Simulation summary

formula, space group, system, method, result
In2TeSe4, "I4/m, tetragonal", "F substituting for Se (FSe), growth conditions giving the lowest defect formation energy", r2SCAN+rVV10 with HSE06 band edges, energy of defect formation with the Fermi level at the gap centre 1.24 eV
CuMg14FeO16, "Pmmm, orthorhombic", -, r2SCAN+U, current spin polarization 50 %
Y6RuSn2, P-62m, -, DFT (r2SCAN), ρλ along the worst axis 75.4 ×10⁻¹⁶ Ω m²; current spin polarization 4 %
La2CoGa, "Cmcm, orthorhombic", -, DFT (r2SCAN), "ħω_p 2.76 eV; root-mean-square Fermi velocity 3.37 ×10⁵ m/s; product of resistivity and mean free path 23.4 ×10⁻¹⁶ Ω m²; minimum plasma frequency 2.63 eV; ωp,max 2.86 eV; figure of merit ρλ along the optimal transport axis 22.6 ×10⁻¹⁶ Ω m²"